Calculated properties

Compound, Symmetry, Functional, "Magnetic ions' share of the states at the poorer edge of the gap by DMFT, taken as 0 if there is no gap or a wide band sets it [%]"
Mg3VO4, I4132, r²SCAN+DMFT at 600 K, 90